crystal & symmetry & method & result \\
\hline
PZO & Imma & MACE-MPA-0 (machine-learned potential) & unit cell volume (Z = 4) 292.6 Å³; volume per atom 14.63 Å³ \\
CuNb & P$\bar{6}$m2 & BLYP & unit cell volume (2 atoms) 32.13 Å³ \\
Ta$_6$Th$_2$O$_{19}$ & P6$_3$/mcm & r2SCAN meta-GGA & unit cell volume 706.3 Å³; number of formula units Z 2; volume per atom 13.08 Å³ \\
Ba3B2S6 & R-3c & r2SCAN+rVV10 & cell volume V (hexagonal axes) 1726 Å³; number of atoms in the cell 66 \\
GePbC & I4$_1$md & DFT (PBEsol) & unit cell volume (Z = 4) 240.0 Å³ \\
SnNiTe & Pmn2$_1$ & r2SCAN meta-GGA & conventional cell volume 129.7 Å³; number of formula units Z 2; volume per atom 21.61 Å³ \\
GaNiAgCu & F$\bar{4}$3m & SevenNet-l3i5 (machine-learned potential) & volume of the conventional unit cell 219.5 Å³; number of formula units Z 4 \\
Ag$_2$SbGaTe$_4$ & C2 & PET-OMat-S (machine-learned potential) & volume of the conventional unit cell (16 atoms) 558.6 Å³ \\